Computed values

Crystal	Symmetry	Method	Maximum local magnetic moment [μB]	Magnetic polarization J [T]	Fermi-level spin polarization magnitude [%]	Magnetic energy difference ΔE = E_other − E_FM (lowest-energy other order) [meV per magnetic atom]
rhombohedral CrP2Se6	R3	r2SCAN+rVV10	2.73	0.11	100	16